Simulation summary

CaMgPd2In4 (#38) was studied in r2SCAN, where its interband imaginary permittivity ε″ at 0.5 eV equals 57, its interband imaginary permittivity ε″ at 0.75 eV equals 49, its interband imaginary permittivity ε″ at 1 eV equals 35, its interband imaginary permittivity ε″ at 1.25 eV equals 30, its interband imaginary permittivity ε″ at 1.5 eV equals 26 and its interband imaginary permittivity ε″ at 2 eV equals 17.
Within r2SCAN, Sr3Mg2Al9 (#71) is found to have an interband imaginary permittivity ε″ at 3 eV of 16 and an interband imaginary permittivity ε″ at 5 eV of 3.2.
TiTaWRu (#99) was studied in r2SCAN, where its interband imaginary permittivity ε″ at 3 eV equals 19 and its interband imaginary permittivity ε″ at 5 eV equals 17.
Within r2SCAN, Nb4C2SbAs (#187) is found to have an interband imaginary permittivity ε″ at 0.5 eV of 63, an interband imaginary permittivity ε″ at 0.75 eV of 33, an interband imaginary permittivity ε″ at 1 eV of 28, an interband imaginary permittivity ε″ at 1.25 eV of 39, an interband imaginary permittivity ε″ at 1.5 eV of 35 and an interband imaginary permittivity ε″ at 2 eV of 20.
Within r2SCAN, Sc2PdGa (#225) is found to have an interband imaginary permittivity ε″ at 3 eV of 8.7 and an interband imaginary permittivity ε″ at 5 eV of 13.
Ti4CrIn3 (P4/mmm) was studied in r2SCAN, where its interband imaginary permittivity ε″ at 0.5 eV equals 40, its interband imaginary permittivity ε″ at 0.75 eV equals 31, its interband imaginary permittivity ε″ at 1 eV equals 26, its interband imaginary permittivity ε″ at 1.25 eV equals 26, its interband imaginary permittivity ε″ at 1.5 eV equals 28 and its interband imaginary permittivity ε″ at 2 eV equals 20.
Y2FeAlC (#123) was studied in r2SCAN, where its interband imaginary permittivity ε″ at 3 eV equals 13 and its interband imaginary permittivity ε″ at 5 eV equals 4.9.
Within r2SCAN, YbCrMnP2 (I-4m2) is found to have an interband imaginary permittivity ε″ at 0.5 eV of 30, an interband imaginary permittivity ε″ at 0.75 eV of 24, an interband imaginary permittivity ε″ at 1 eV of 19, an interband imaginary permittivity ε″ at 1.25 eV of 19, an interband imaginary permittivity ε″ at 1.5 eV of 18 and an interband imaginary permittivity ε″ at 2 eV of 13.
LiPb2PdO6 (P21/c) was studied in r2SCAN, where its interband imaginary permittivity ε″ at 0.5 eV equals 12, its interband imaginary permittivity ε″ at 0.75 eV equals 6.8, its interband imaginary permittivity ε″ at 1 eV equals 2.6, its interband imaginary permittivity ε″ at 1.25 eV equals 2.4, its interband imaginary permittivity ε″ at 1.5 eV equals 2.5 and its interband imaginary permittivity ε″ at 2 eV equals 3.2.
In3Ga (P4/mmm) was studied in r2SCAN, where its interband imaginary permittivity ε″ at 0.5 eV equals 115, its interband imaginary permittivity ε″ at 0.75 eV equals 61, its interband imaginary permittivity ε″ at 1 eV equals 46, its interband imaginary permittivity ε″ at 1.25 eV equals 47, its interband imaginary permittivity ε″ at 1.5 eV equals 30 and its interband imaginary permittivity ε″ at 2 eV equals 16.
Mg3AgZn (#59) was studied in r2SCAN, where its interband imaginary permittivity ε″ at 3 eV equals 6.0 and its interband imaginary permittivity ε″ at 5 eV equals 1.3.
Within r2SCAN, ZrNiCd (#63) is found to have an interband imaginary permittivity ε″ at 0.5 eV of 45, an interband imaginary permittivity ε″ at 0.75 eV of 38, an interband imaginary permittivity ε″ at 1 eV of 32, an interband imaginary permittivity ε″ at 1.25 eV of 29, an interband imaginary permittivity ε″ at 1.5 eV of 27 and an interband imaginary permittivity ε″ at 2 eV of 28.
Within r2SCAN, Mg2NiSn2 (#12) is found to have an interband imaginary permittivity ε″ at 3 eV of 18 and an interband imaginary permittivity ε″ at 5 eV of 6.1.
Within r2SCAN, Mg5In3 (#69) is found to have an interband imaginary permittivity ε″ at 0.5 eV of 122, an interband imaginary permittivity ε″ at 0.75 eV of 65, an interband imaginary permittivity ε″ at 1 eV of 30, an interband imaginary permittivity ε″ at 1.25 eV of 33, an interband imaginary permittivity ε″ at 1.5 eV of 44 and an interband imaginary permittivity ε″ at 2 eV of 23.
HfTi2 (#189) was studied in r2SCAN, where its interband imaginary permittivity ε″ at 0.5 eV equals 45, its interband imaginary permittivity ε″ at 0.75 eV equals 49, its interband imaginary permittivity ε″ at 1 eV equals 40, its interband imaginary permittivity ε″ at 1.25 eV equals 37, its interband imaginary permittivity ε″ at 1.5 eV equals 31 and its interband imaginary permittivity ε″ at 2 eV equals 28.
Within r2SCAN, AgPdSe3 (C2/m) is found to have an interband imaginary permittivity ε″ at 3 eV of 7.0 and an interband imaginary permittivity ε″ at 5 eV of 6.0.
La3Pd5 (#189) was studied in r2SCAN, where its interband imaginary permittivity ε″ at 3 eV equals 13 and its interband imaginary permittivity ε″ at 5 eV equals 8.8.
Within r2SCAN, LaPt2Sn2 (P21/m) is found to have an interband imaginary permittivity ε″ at 3 eV of 9.7 and an interband imaginary permittivity ε″ at 5 eV of 7.9.
Within r2SCAN, Tb2Mg (I4/mmm) is found to have an interband imaginary permittivity ε″ at 3 eV of 9.5 and an interband imaginary permittivity ε″ at 5 eV of 3.7.
Within r2SCAN, LaPd2Si (#62) is found to have an interband imaginary permittivity ε″ at 3 eV of 13 and an interband imaginary permittivity ε″ at 5 eV of 7.9.
La8NiCu2 (#12) was studied in r2SCAN, where its interband imaginary permittivity ε″ at 3 eV equals 10 and its interband imaginary permittivity ε″ at 5 eV equals 4.9.
Within r2SCAN, Rh5Ir6Zn (#71) is found to have an interband imaginary permittivity ε″ at 3 eV of 17 and an interband imaginary permittivity ε″ at 5 eV of 5.2.
Within r2SCAN, Mg8PdBi2 (#12) is found to have an interband imaginary permittivity ε″ at 0.5 eV of 52, an interband imaginary permittivity ε″ at 0.75 eV of 43, an interband imaginary permittivity ε″ at 1 eV of 34, an interband imaginary permittivity ε″ at 1.25 eV of 26, an interband imaginary permittivity ε″ at 1.5 eV of 24 and an interband imaginary permittivity ε″ at 2 eV of 20.
W3CoB3 (#63) was studied in r2SCAN, where its interband imaginary permittivity ε″ at 0.5 eV equals 88, its interband imaginary permittivity ε″ at 0.75 eV equals 58, its interband imaginary permittivity ε″ at 1 eV equals 50, its interband imaginary permittivity ε″ at 1.25 eV equals 38, its interband imaginary permittivity ε″ at 1.5 eV equals 33 and its interband imaginary permittivity ε″ at 2 eV equals 27.